DFT results

scandium gallium nitride (ScGaN2) in R-3m, No. 166 by PBE -> unit cell volume (hexagonal axes) 127.8 Å³, number of formula units Z 3
In3Te2S in P-3m1 by MACE-MPA-0 (machine-learned potential) -> unit cell volume 169.7 Å³, number of atoms in the cell 6
Ni3CuSi2 in P6/mmm by AM05 -> unit cell volume (Z = 1) 75.38 Å³
potassium sodium iron oxide (K2NaFeO2) in Ama2, No. 40 by r2SCAN -> unit cell volume (Z = 4) 481.9 Å³